First-principles data

| Formula | Space group | Theory | Result |
|---|---|---|---|
| Cr-Pt-Au compound Cr$_{2}$PtAu$_{5}$ | No. 139 | DFT-PBEsol | volume of the conventional unit cell (Z = 2) 257.6 Å³; volume per atom 16.10 Å³ |
| Ir-Au compound Ir$_{2}$Au | No. 139 | DFT (LDA) | unit cell volume 88.70 Å³; number of formula units Z 2; volume per atom 14.78 Å³ |
| Ti-Co-Ni-Al compound Ti$_{2}$CoNi$_{3}$Al$_{6}$ | No. 107 | DFT-PBEsol | conventional cell volume (Z = 2) 311.6 Å³ |
| Cu-Ru compound CuRu$_{3}$ | No. 123 | SevenNet-l3i5 (machine-learned potential) | volume of the unit cell 54.24 Å³; number of formula units Z 1; volume per atom 13.56 Å³ |
| ordered Cs$_{0.5}$K$_{0.5}$SbS$_{0.5}$Se$_{1.5}$ | No. 1 | DFT-HSE06 | unit-cell volume 304.0 Å³; number of atoms in the cell 8 |
| NiTlSe (nickel thallium selenide) | No. 12 | DFT-PBEsol | unit cell volume (12 atoms) 252.6 Å³ |
| Sc-Mg-Cu-In compound ScMgCu$_{4}$In$_{2}$ | No. 123 | DFT-r2SCAN | unit cell volume 127.4 Å³; number of formula units Z 1 |
| InZn2 | C2/m | rMS-RPBEl | cell volume 110.0 Å³; number of formula units Z 2 |